crystal; symmetry; case; theory; remark; result
Ba₃Lu₂UO₉; P3̄m1; -; DFT-HSE06; -; calculated Eg 3.49 eV
MnFeB2; P21/m; (100) surface, ending in MnB over FeB; DFT-r2SCAN; -; "sphere-integrated magnetic moment of the topmost manganese atoms 2.88 Bohr magnetons; sphere-integrated magnetic moment of the topmost iron atoms 2.26 Bohr magnetons"
CoAm₂(SO₄)₂(TeO₃)₂; P1̄; -; DFT-HSE06; -; calculated Eg 3.20 eV
K2TlPu3O12; R-3m; -; r²SCAN+U; -; "minimum plutonium–oxygen bond distance d_min 1.79 Å; minimum potassium–oxygen bond distance d_min 2.79 Å; minimum thallium–oxygen bond distance d_min 3.01 Å"
ordered SnZnSe₁.₅Te₀.₅; C2; -; DFT-r2SCAN; doubtful: it relaxed to a cell whose proportions differ from the given one's by over 8%; "lowest zone-center optical phonon frequency (negative if imaginary) 46.04 1/cm; one-third of the trace of the high-frequency dielectric tensor 10.70; polarization-averaged long-wavelength refractive index 3.270"
CsFeBP₂O₈(OH); P2₁/c; -; r²SCAN+U; -; "number of electrons in occupied 2p states per B atom 1.1; occupied B 2p band centre relative to the VBM -6.67 eV; number of electrons in occupied 3p states per P atom 1.1; occupied P 3p band centre relative to the VBM -5.26 eV; number of electrons in occupied 2p states per O atom 5.1; occupied O 2p band centre relative to the VBM -3.03 eV"
RaSr2As2; P-3m1; -; r²SCAN+rVV10; -; "average atomic basin volume of radium from Bader analysis 35.5 Å^3; average atomic basin volume of strontium from Bader analysis 23.0 Å^3; average atomic basin volume of arsenic from Bader analysis 52.6 Å^3"
ZrFe₄Al₈; I4/mmm; face: (0 0 1); r²SCAN, with faces that a learned potential relaxed and DFT didn't; -; nanoparticle formation energy ΔEf at a size of 5 nm, using slab models relaxed only with a machine-learned interatomic potential -0.152 eV atom⁻¹